Computed values

Sr2HfSnO6 [P21/c], electrons; HSE06 with spin–orbit coupling; (PF/τ)_max (300 K, abs(S) ≥ 100 μV/K) 2.7 ×10¹⁰ W/(m K² s); (PF/τ)_max (600 K, abs(S) ≥ 100 μV/K) 14 ×10¹⁰ W/(m K² s)
MgAu(100)/Sc₂Si₂O₇(110) contact; r2SCAN+rVV10 with HSE06 band edges (remark: this method failed a lab check: a barrier's change between two metals on one substrate); Ec − EF at the interface 0.680 eV; EF − Ev at the interface 5.71 eV